Simulation summary

Calculations on Li6Si (R-3m) with HSE06 yield a computed E$_g$ of 0.00 eV. Calculations on orthorhombic strontium tin selenide (SrSn$_2$Se$_4$) (Fdd2) with r²SCAN+rVV10, corrected for spin-orbit coupling (remark: it relaxed far from the starting structure) yield a computed E$_g$ of 1.48 eV. With sX-LDA, we obtain for rhombohedral Cd$_2$Be$_2$S$_3$Se (R3m) (-1.5% [1$\bar{1}$00] uniaxial strain) a computed E$_g$ of 2.14 eV. With r²SCAN+rVV10, we obtain for tetragonal Nb$_2$VMn$_3$ intermetallic (P4/mmm) (ε$_{biax}$ = +3% in the (110) plane) a computed E$_g$ of 0.00 eV. Calculations on triclinic magnesium gallium nitride (Mg$_3$Ga$_3$N$_5$) (P$\bar{1}$) with G0W0 with spin-orbit coupling yield a computed E$_g$ of 2.97 eV. Calculations on cubic MoPt$_3$ intermetallic (Pm$\bar{3}$m) with HSE06 yield a computed E$_g$ of 0.00 eV. With r2SCAN, we obtain for cubic Pd$_3$In intermetallic (Pm$\bar{3}$m) (ε$_{biax}$ = +2.4% in the (110) plane) a computed E$_g$ of 0.00 eV. Calculations on monoclinic C$_9$H$_{15}$GdO$_{12}$ (Cc) with HSE06 yield a computed E$_g$ of 4.20 eV. Calculations on Sr3P2H4 (Pna21) with HSE06 yield a computed E$_g$ of 1.89 eV. In experiments on CrB (orthorhombic, Bf type, Cmcm), the band gap is 0 eV (metallic, no gap). Calculations on orthorhombic chromium monoboride (CrB) (Pnma) with r2SCAN yield a computed E$_g$ of 0.00 eV. Calculations on a random mixed crystal of CuAl(S$_{0.107}$Se$_{0.893}$)$_2$ (I$\bar{4}$2d) with HSE06 yield a computed E$_g$ of 2.36 eV. Calculations on monoclinic lanthanum tin selenide (La$_2$SnSe$_4$) (C2/m) with r²SCAN+rVV10 yield a computed E$_g$ of 1.27 eV. Calculations on tetragonal ThGeSe (I4/mmm) with r2SCAN yield a computed E$_g$ of 0.00 eV. With HSE06, we obtain for CaPtV2O8 (P-3m1) a computed E$_g$ of 3.39 eV. With evGW0@PBEsol, we obtain for orthorhombic CdZn$_3$SeS$_3$ (Amm2) a computed E$_g$ of 2.20 eV. With HSE06, we obtain for orthorhombic strontium barium titanium oxide (SrBa$_3$Ti$_4$O$_{12}$) (Amm2) a computed E$_g$ of 3.28 eV.